Computed values

Compound & Symmetry & Method & Result \\
\hline
rock-salt ZrN & Fm-3m & SevenNet-l3i5 (machine-learned potential) & conventional cell volume 98.26 Å³; number of atoms in the cell 8; volume per atom 12.28 Å³ \\
A15 Ta$_3$Sn & - & r²SCAN & volume of the conventional unit cell (Z = 2) 148.2 Å³ \\
Ba2Ag2Te3 & R-3m & r²SCAN & unit-cell volume (hexagonal axes) 733.5 Å³; number of atoms in the cell 21 \\
orthorhombic CuMg$_2$InS$_4$ & Pmn2$_1$ & r2SCAN+rVV10 & cell volume V 348.0 Å³; number of atoms in the cell 16 \\
rhombohedral Sc$_2$ZrMo$_2$C$_5$ & R3m & r²SCAN & unit cell volume (hexagonal axes, Z = 3) 345.3 Å³ \\
tetragonal Ta$_2$Ir$_5$Cu & P4/mmm & PBE & unit cell volume (Z = 1) 118.9 Å³; volume per atom 14.86 Å³ \\
CsCl-type RuSi & Pm$\bar{3}$m & r²SCAN & volume of the unit cell (Z = 1) 24.72 Å³; volume per atom 12.36 Å³ \\
Pb3SnTe4 & Cmmm & r²SCAN & unit cell volume (Z = 2) 548.5 Å³ \\